## ScRu4Sn6 (I-42m)
r2SCAN meta-GGA results
interband ε2 at 3 eV: 16
interband ε2 at 5 eV: 13

## Ca2YMgSe4 (P2/m)
r2SCAN meta-GGA results
plasma frequency ωp: 3.33 eV
vF,rms: 6.31 ×10⁵ m/s
ρ0 × λ: 28.7 ×10⁻¹⁶ Ω m²
minimum plasma energy ħω_p: 2.97 eV
maximum plasma frequency: 3.73 eV
ρλ product along the best axis: 24.7 ×10⁻¹⁶ Ω m²

## CsRb2K3TeS2Se3 (P1)
HSE06 hybrid DFT results
maximum phonon frequency at Γ (simulation cell): 375.4 cm⁻¹
energy relative to the composition-weighted average of Rb3K3TeS2Se3 and Cs3K3TeS2Se3 in their R3 forms: 1.618 meV per atom

## Mn(OH)Cl (Pnma)
r2SCAN+U+rVV10 results
net spin moment: 0.00 Bohr magnetons per atom

## Sr2Au5Zn2 (P4/mmm)
r2SCAN meta-GGA results
interband ε2 at 0.5 eV: 52
interband ε2 at 0.75 eV: 42
interband ε2 at 1 eV: 38
interband ε2 at 1.25 eV: 33
interband ε2 at 1.5 eV: 22
interband ε2 at 2 eV: 14

## HfP2Se6 (R3)
r2SCAN+rVV10 results
shear modulus G: 13.5 GPa
tensile modulus: 32.7 GPa
Poisson ratio: 0.21
theoretical density: 4.91 g/cm³
bulk modulus: 16.7 GPa
Ranganathan–Ostoja-Starzewski anisotropy index: 1.9

## cesium thiocyanate (Pnma), chlorine on the sulfur site (ClS)
HSE06 hybrid DFT results
transition level (1-/1+) above Ev: 1.73 eV
transition level (1-/1+) below Ec: 3.72 eV

## MgHg2Te3 (Imm2)
HSE06 hybrid DFT results
frequency of the lowest Γ-point optical mode (negative values denote imaginary frequencies): 25.11 cm⁻¹

## ScSbSe3 (P2_1/m), antimony on the selenium site (SbSe), site 2e at 0.4 0.25 0.16, in the growth that favours it most
r2SCAN+rVV10 with HSE06 band edges results
ΔHf (EF = E_VBM + Eg/2): 0.69 eV

## CdHgZn2Te4 (Cm), -0.5% biaxial strain in the (001) plane
r2SCAN meta-GGA results
strain-induced change in total energy: 0.371 meV per atom
average in-plane normal stress (+ tensile, − compressive): -0.329 GPa

## Sr2La2Mn4O11 (I4/mmm)
r2SCAN+U results
principal component of the electric field gradient at the strontium site: 6.31 ×10²¹ V/m²
EFG asymmetry parameter η at the Sr site: 0.13
magnitude of the Sr quadrupole coupling constant: 46.5 MHz
frequency of the uppermost Sr NQR line: 7.75 MHz
principal component of the electric field gradient at the lanthanum site: -1.82 ×10²¹ V/m²
EFG asymmetry parameter η at the La site: 0.00

## Sr3GeBr2 (C2/m), temperature: 300, mass of: Br, mass: 20.0
Boltzmann equation in r2SCAN, with Br's mass set to 20 results
relative coherence contribution to the lattice thermal conductivity at 300 K (BTE, r2SCAN, one element's mass changed): 24.49 %
r2SCAN BTE 4ph share of heat-carrying phonon scattering at T = 300 K with mass substitution on one element: 15.9 %
phonon mean free path at 50% cumulative lattice thermal conductivity at 300 K (BTE, r2SCAN, one element's mass changed): 10.0 nm
a-axis lattice thermal conductivity κ_lat at 300 K with mass substitution on one element (r2SCAN, phonon BTE): 0.76 W/m·K
κl,b (300 K, BTE, r2SCAN, mass substitution on one element): 0.62 W/m·K
c-axis lattice thermal conductivity at 300 K from the Boltzmann transport equation in r2SCAN with the atomic mass of one element altered: 0.52 W/m·K